Calculated properties

Mo4VCo5 intermetallic in P4/mmm, tetragonal
functional: MACE-MPA-0 (machine-learned potential)
unit cell volume: 127.7 Å³
number of formula units Z: 1

Cd2SeTe in P3m1, trigonal
functional: LAK
unit cell volume: 135.5 Å³
number of formula units Z: 1

Pt5AlSn intermetallic in P4/mmm, tetragonal
functional: r²SCAN
unit cell volume: 117.0 Å³
number of atoms in the cell: 7

Nb2Ti2CN2 in Imm2
functional: SG4
unit cell volume (14 atoms): 159.1 Å³

NaSrHg2 intermetallic in Fm-3m, cubic
functional: PBE+rVV10L
unit cell volume (Z = 4): 459.6 Å³

Fe5AlS8 (iron aluminum sulfide) in R-3m, rhombohedral
functional: r²SCAN
unit cell volume (hexagonal axes, Z = 3): 734.2 Å³
volume per atom: 17.48 Å³

Zr3TiSe8 (zirconium titanium selenide) in R-3m, rhombohedral
functional: r2SCAN+D3(BJ)
unit cell volume (hexagonal axes, 36 atoms): 911.8 Å³

HfSnTiN3 in I4mm
functional: PET-OMat-S (machine-learned potential)
unit cell volume (12 atoms): 143.5 Å³